| crystal | space group | system | theory | Sommerfeld parameter γ [mJ/(mol K²)] |
|---|---|---|---|---|
| CrIr<sub>3</sub> | Pm-3m, no. 221 | +0.75% uniaxial strain along [111] | PBEsol+DMFT | 18.084 |